S incorporated on the O sublattice (6-fold site) in Ba₃SrTa₂O₉ (P-3m1) (site fraction 1/27) was studied in SOGGA, where its calculated largest gap near E_F equals 3.195 eV and its calculated gap between the highest occupied and lowest unoccupied levels equals 3.195 eV.

ordered PbS₀.₈₇₅Se₀.₁₂₅ (Cmmm) was studied in PBE0, where its calculated largest gap near E_F equals 1.265 eV and its calculated gap between the highest occupied and lowest unoccupied levels equals 1.265 eV.